Simulation summary

Task: estimate the DFT-r2SCAN result for BaCdGa<sub>3</sub> in I-4m2, tetragonal.
Answer: lowest zone-centre optic mode frequency (negative when imaginary) 61.55 cm-1

Q: What does DFT-HSE06 give for Ga4Al3PAs6 in R3m (+3% uniaxial strain along [0001])?
A: The lowest zone-centre optic mode frequency (negative when imaginary) is 38.79 cm-1.

Q: What does r²SCAN+D3(BJ) give for YBiO2I2 in P4mm (+3% biaxial strain in the (001) plane)?
A: The lowest zone-centre optic mode frequency (negative when imaginary) is 23.12 cm-1.

Task: estimate the MACE-MPA-0 (machine-learned potential) result for Y3ScO in Pm-3m.
Answer: lowest zone-centre optic mode frequency (negative when imaginary) 110.9 cm-1

Q: What does DFT-r2SCAN give for ScAl<sub>5</sub>N<sub>6</sub> in P31m, trigonal?
A: The lowest zone-centre optic mode frequency (negative when imaginary) is 233.0 cm-1, the average lattice thermal conductivity at room temperature is 80.01 W m-1 K-1, the 300 K lattice thermal conductivity (LTC) transverse to the c axis is 76.18 W m-1 K-1, the c-axis κ<sub>lat</sub> at room temperature is 87.67 W m-1 K-1 and the mean phonon thermal conductivity κ<sub>ph</sub> at room temperature, excluding phonon-isotope scattering is 80.06 W m-1 K-1.

Q: What does MACE-MPA-0 (machine-learned potential) give for MgLuCu<sub>2</sub> in P4/mmm, tetragonal?
A: The lowest zone-centre optic mode frequency (negative when imaginary) is 97.70 cm-1.

Task: estimate the DFT-PBEsol result for Sn<sub>7</sub>C in Pm, monoclinic (+1.8% shear strain between [001] and [010]).
Answer: lowest zone-centre optic mode frequency (negative when imaginary) 18.07 cm-1

Task: estimate the PET-OMat-S (machine-learned potential) result for Zn<sub>2</sub>RuGa<sub>3</sub> in R-3m, rhombohedral.
Answer: lowest zone-centre optic mode frequency (negative when imaginary) -80.71 cm-1

Task: estimate the r²SCAN+rVV10 result for Sn<sub>3</sub>GeSe<sub>4</sub> in Pm, monoclinic (-0.75% uniaxial strain along [010]).
Answer: lowest zone-centre optic mode frequency (negative when imaginary) 34.39 cm-1

Q: What does r²SCAN+D3(BJ) give for SnBiSe<sub>3</sub> in R-3, rhombohedral?
A: The lowest zone-centre optic mode frequency (negative when imaginary) is 30.95 cm-1.

Q: What does MACE-MPA-0 (machine-learned potential) give for CuInPd in P2<sub>1</sub>/m, monoclinic?
A: The lowest zone-centre optic mode frequency (negative when imaginary) is 73.90 cm-1.

Task: estimate the DFT-PBEsol result for Heusler MnCo2Si in Fm-3m (-1% biaxial strain in the (001) plane).
Answer: lowest zone-centre optic mode frequency (negative when imaginary) 258.4 cm-1

Task: estimate the PET-OMat-S (machine-learned potential) result for HgPb<sub>2</sub>Sn<sub>3</sub>Te<sub>6</sub> in C2/m, monoclinic.
Answer: lowest zone-centre optic mode frequency (negative when imaginary) 15.16 cm-1

Q: What does PET-OMAD-S (machine-learned potential) give for Rh5Cd in P4/mmm?
A: The lowest zone-centre optic mode frequency (negative when imaginary) is 84.60 cm-1.

Task: estimate the DFT-PBEsol result for BaAlBO3F2 in P63/m.
Answer: lowest zone-centre optic mode frequency (negative when imaginary) 75.11 cm-1, average lattice thermal conductivity at room temperature 2.250 W m-1 K-1, c-axis κ<sub>lat</sub> at room temperature 1.885 W m-1 K-1 and mean phonon thermal conductivity κ<sub>ph</sub> at room temperature, excluding phonon-isotope scattering 2.279 W m-1 K-1

Task: estimate the DFT-r2SCAN result for LaTi2PdIr in I4mm.
Answer: lowest zone-centre optic mode frequency (negative when imaginary) 93.96 cm-1

Q: What does PET-OMat-S (machine-learned potential) give for Sc<sub>2</sub>ZrZnCu<sub>2</sub>Al<sub>3</sub> in Amm2, orthorhombic?
A: The lowest zone-centre optic mode frequency (negative when imaginary) is 123.3 cm-1.

Q: What does PET-OMat-S (machine-learned potential) give for VRh2Pt in Ama2?
A: The lowest zone-centre optic mode frequency (negative when imaginary) is 59.45 cm-1.

Q: What does DFT-r2SCAN give for CaAuZn2Si in I4mm (-3.6% uniaxial strain along [100], other dimensions held)?
A: The lowest zone-centre optic mode frequency (negative when imaginary) is 89.67 cm-1.

Task: estimate the PET-MAD-S 1.6 (machine-learned potential) result for CuAg<sub>2</sub>Al in I4/mmm, tetragonal.
Answer: lowest zone-centre optic mode frequency (negative when imaginary) 84.57 cm-1

Q: What does r²SCAN+D3(BJ) give for AlAsSe3 in C2/m?
A: The lowest zone-centre optic mode frequency (negative when imaginary) is 39.46 cm-1.

Task: estimate the DFT-r2SCAN result for TiCoNiAl in F-43m, cubic.
Answer: lowest zone-centre optic mode frequency (negative when imaginary) 213.8 cm-1

Task: estimate the DFT (LDA) result for Cs2NaInH6 in Fm-3m.
Answer: lowest zone-centre optic mode frequency (negative when imaginary) 79.62 cm-1, average electronic part of the relative permittivity 4.368, long-wavelength refractive index n<sub>∞</sub> averaged over polarisation directions 2.090 and birefringence Δn (n<sub>e</sub> − n<sub>o</sub>) 0.000

Q: What does DFT-r2SCAN give for InSbF6 in C2/m (+0.75% shear strain between [100] and [010]) (remark: doubtful: the cell may not be fully relaxed)?
A: The lowest zone-centre optic mode frequency (negative when imaginary) is -25.73 cm-1.

Q: What does EAM (force field) give for TaNiCo4 in F-43m?
A: The lowest zone-centre optic mode frequency (negative when imaginary) is -54.51 cm-1.

Q: What does PBEsol+U give for Mg<sub>2</sub>SiSe<sub>4</sub> in Fd-3m, cubic (at 1.5 GPa)?
A: The lowest zone-centre optic mode frequency (negative when imaginary) is 63.53 cm-1.

Q: What does WC give for Hg<sub>7</sub>Cu in Fmmm, orthorhombic (remark: doubtful: it relaxed to a cell whose proportions differ from the given one's by over 8%)?
A: The lowest zone-centre optic mode frequency (negative when imaginary) is 43.52 cm-1.

Task: estimate the MACE-MPA-0 (machine-learned potential) result for AuInBi in P3m1, trigonal.
Answer: lowest zone-centre optic mode frequency (negative when imaginary) 23.60 cm-1

Q: What does DFT-r2SCAN give for ZnCd3O4 in Pmmm?
A: The lowest zone-centre optic mode frequency (negative when imaginary) is -112.7 cm-1.

Task: estimate the DFT-r2SCAN result for Sn<sub>7</sub>S<sub>5</sub>SeTe in R3m, rhombohedral.
Answer: lowest zone-centre optic mode frequency (negative when imaginary) -78.53 cm-1

Q: What does DFT-PBEsol give for TaW<sub>3</sub> in P4/nmm, tetragonal?
A: The lowest zone-centre optic mode frequency (negative when imaginary) is 66.90 cm-1, the ρ<sub>ph</sub>(300 K) in the ab plane is 3.516 μΩ·cm, the phonon-limited electrical resistivity ρ<sub>c</sub> at room temperature is 4.613 μΩ·cm, the electron-phonon coupling constant λ is 0.138 and the mean free path of electrons at room temperature is 32.08 nm.

Task: estimate the DFT-PBEsol result for Mg<sub>4</sub>Rh<sub>3</sub>Ir in R-3m, rhombohedral.
Answer: lowest zone-centre optic mode frequency (negative when imaginary) 85.03 cm-1, ρ<sub>ph</sub>(300 K) in the ab plane 7.611 μΩ·cm, phonon-limited electrical resistivity ρ<sub>c</sub> at room temperature 7.920 μΩ·cm, electron-phonon coupling constant λ 0.317 and mean free path of electrons at room temperature 11.37 nm